DFT results

Calculations on RbIn4I5 in I4/m (+2.25% biaxial strain in the (001) plane, other dimensions held) with PET-OMAD-S (machine-learned potential) yield a lowest optical phonon frequency at Γ (imaginary shown as negative) of 12.14 cm-1.
With PBEsol, we obtain for ZnHfN2 in I41/amd a lowest optical phonon frequency at Γ (imaginary shown as negative) of -90.85 cm-1, an average high-frequency dielectric constant of 9.563 and a n$_{avg}$ (long-wavelength limit, mean over directions) of 3.092.
With r2SCAN, we obtain for PbSi5 in C2/m (+1.2% biaxial strain in the (001) plane) a lowest optical phonon frequency at Γ (imaginary shown as negative) of 42.08 cm-1.
Calculations on LaOsSi$_{3}$ in I4mm (fixed LaFeSi$_{3}$ cell) with HSE06 yield a lowest optical phonon frequency at Γ (imaginary shown as negative) of 140.1 cm-1.
Calculations on C$_{2}$Nb$_{3}$P$_{2}$V in P3m1 with PET-MAD-S 1.6 (machine-learned potential) yield a lowest optical phonon frequency at Γ (imaginary shown as negative) of 122.7 cm-1.
With PET-MAD-S 1.6 (machine-learned potential), we obtain for BaGeP in P-6m2 a lowest optical phonon frequency at Γ (imaginary shown as negative) of -111.3 cm-1.
Calculations on Cr$_{3}$Ge$_{2}$Sn in P6/mmm with SevenNet-l3i5 (machine-learned potential) yield a lowest optical phonon frequency at Γ (imaginary shown as negative) of 51.26 cm-1.
Calculations on Nb2MoRu4Ir in P4/mmm with MACE-MPA-0 (machine-learned potential) yield a lowest optical phonon frequency at Γ (imaginary shown as negative) of 42.14 cm-1.
Calculations on Cd₄SSeTe₂ in R3m (+0.5% biaxial strain in the (0001) plane) with Stillinger-Weber (force field) yield a lowest optical phonon frequency at Γ (imaginary shown as negative) of 41.78 cm-1.
Calculations on AsInTeZn in R3m with PET-OMAD-S (machine-learned potential) yield a lowest optical phonon frequency at Γ (imaginary shown as negative) of 38.13 cm-1.
With PET-OMat-S (machine-learned potential), we obtain for Co$_{6}$TiW in Fm$\bar{3}$m a lowest optical phonon frequency at Γ (imaginary shown as negative) of 100.5 cm-1.
Calculations on F$_{2}$Mn$_{2}$OSr$_{2}$Te$_{2}$ in I4/mmm with PBEsol yield a lowest optical phonon frequency at Γ (imaginary shown as negative) of 51.15 cm-1.
With r2SCAN+D3(BJ)-ATM, we obtain for CuAl3As2Se2 in P-4m2 a lowest optical phonon frequency at Γ (imaginary shown as negative) of 60.77 cm-1, an average high-frequency dielectric constant of 7.561 and a n$_{avg}$ (long-wavelength limit, mean over directions) of 2.750.
Calculations on rock-salt YN in Fm-3m (+2.4% shear strain between [001] and [110]) with MACE-MPA-0 (machine-learned potential) yield a lowest optical phonon frequency at Γ (imaginary shown as negative) of 195.1 cm-1.
With MACE-MPA-0+D3(BJ) (machine-learned potential), we obtain for stannite Cu2ZnGeS4 in I-42m a lowest optical phonon frequency at Γ (imaginary shown as negative) of 71.95 cm-1.
With HSE06, we obtain for AlIn$_{2}$NP$_{2}$ in P3m1 a lowest optical phonon frequency at Γ (imaginary shown as negative) of 50.98 cm-1.
With r2SCAN, we obtain for La$_{4}$N$_{2}$Te$_{3}$ in C2/c a lowest optical phonon frequency at Γ (imaginary shown as negative) of 54.37 cm-1.
Calculations on F$_{2}$K in I4/mmm with PET-OMat-S (machine-learned potential) yield a lowest optical phonon frequency at Γ (imaginary shown as negative) of 79.86 cm-1.
With r2SCAN, we obtain for D022 Pd$_{3}$V in I4/mmm (-2% isotropic strain within the (001) plane) a lowest optical phonon frequency at Γ (imaginary shown as negative) of 142.4 cm-1.
With PBEsol, we obtain for cubic Laves phase Co$_{2}$Yb (+2% isotropic strain within the (001) plane) a lowest optical phonon frequency at Γ (imaginary shown as negative) of 113.5 cm-1.
With HSE06, we obtain for Ca2CuO3 in Immm (-3% uniaxial strain along [100]) a lowest optical phonon frequency at Γ (imaginary shown as negative) of 160.1 cm-1.
With LDA, we obtain for K$_{2}$Li$_{2}$SeTe in P4mm ([110] axis strained uniaxially by +1.2%) a lowest optical phonon frequency at Γ (imaginary shown as negative) of 81.47 cm-1, an average high-frequency dielectric constant of 4.462 and a n$_{avg}$ (long-wavelength limit, mean over directions) of 2.112.
With HSE06, we obtain for L21 Co$_{2}$GaHf (remark: doubtful) a lowest optical phonon frequency at Γ (imaginary shown as negative) of 164.8 cm-1.
With rVV10, we obtain for Ge$_{3}$S$_{4}$Sn in Pm a lowest optical phonon frequency at Γ (imaginary shown as negative) of 40.69 cm-1.